First-principles data

Sr4O3F2 in C2/m, (001)-oriented surface, 15.3 Å film; DFT (r2SCAN); mean nearest-neighbour (NN) spacing 2.464 angstrom; slab thickness between the outermost nuclei 13.39 angstrom; shortest interatomic distance 2.415 angstrom
AuGaSe2 in C2, on the lattice of AuInSe2; DFT-PBEsol; mean nearest-neighbour (NN) spacing 2.480 angstrom; average Ga-site bond length (4 nearest neighbors) 2.539 angstrom